First-principles data

formula, space group, system, functional, wavenumber of the lowest-lying optical phonon at the Brillouin zone centre (negative if imaginary) [cm-1]
Ag3CoAl4, P4/mmm, -, HSE, 45.73
ZrSe2I2, C2/m, -, r2SCAN+D3(BJ), 45.62
Cd4HgS4Te, Imm2, (001) plane strained biaxially by -2%, Stillinger-Weber (force field), 49.90
V5Cu, Cmmm, -, PET-OMat-S (machine-learned potential), 124.5
Zr3Ti3Ga2P, P-62m, -, PET-OMat-S (machine-learned potential), 129.0
MoRu2Ni, P4/mmm, -, MACE-MPA-0 (machine-learned potential), 92.87
PbGe4C, I-4m2, at 3 gigapascals, HISS, 37.99
IrAgTe4, P2/m, at 1 GPa, GGA-PBEsol, 63.79